Computed values

When Sc2C (P-3m1) is calculated with BLYP, the unit cell volume (3 atoms) is 55.68 Å³.